According to r2SCAN+rVV10, 2L-Al$_2$Si$_4$O$_{11}$ has a W$_{sep}$ of 0.237 J/m^2, an interlayer shear stiffness of 24.4 GPa/nm and a gap between the layers' outermost nuclei of 2.42 Å.
At the DFT-r2SCAN level, cesium actinium fluoride (CsAc$_3$F$_{10}$) (Fm$\bar{3}$m, cubic) (absolute temperature 300 K) shows a 50% quantile of the κ$_L$-weighted phonon frequency distribution of 31 cm^-1 and a 90% quantile of the κ$_L$-weighted phonon frequency distribution of 105 cm^-1.
According to DFT-r2SCAN, Cu$_2$ZnSnSe$_2$S$_2$ (C2, monoclinic) has a bulk modulus B of 70 GPa.
According to DFT-r2SCAN, intermetallic Mg$_2$AgSn$_2$ (Cmmm, orthorhombic) has an electric field gradient V$_{zz}$ at Sn of 2.27 ×10²¹ V/m² and an asymmetry parameter of the electric field gradient at Sn of 0.18.